With rev-vdW-DF2, we obtain for orthorhombic Ta$_{3}$CN$_{2}$ (Amm2, no. 38) a volume of the conventional unit cell of 138.6 Å³, a number of atoms in the cell of 12 and a volume per atom of 11.55 Å³.